Simulation summary

When Hf12Os9Ag5 (space group Cmmm, #65) is calculated with r²SCAN, the mass density is 16.03 g/cc, the formation energy ΔE_cp relative to the most competing phases is 60 meV per atom, the cohesive energy is 6.80 eV per atom and the density of states at the Fermi level is 0.39 per eV per atom.

When HfCo3B2 (space group P6/mmm, #191) is calculated with r²SCAN, the volume-specific absorption cross-section σ_abs/V of a small sphere in H₂O (400–700 nm) is 16 μm²/μm³ and the volume-specific absorption cross-section σ_abs/V of a small sphere in H₂O (700–1350 nm) is 3.7 μm²/μm³.

We ran HSE on interstitial Ca in amorphous La2O3 (mean over sites) (remark: this method missed its lab check; a learned potential made the glass; only 1 of 4 sites gave a value) and found that its vertical defect level above E_v, charge state 0 to +1 is 3.67 eV and its vertical charge transition level below the CBM, charge 0 to +1 is 1.16 eV.

We ran r²SCAN on vanadium replacing titanium in Hf2ZrTiO8 (space group P-42m, #111) (1/4 substitution) and found that its calculated highest occupied to lowest unoccupied eigenvalue gap is 0.589 eV.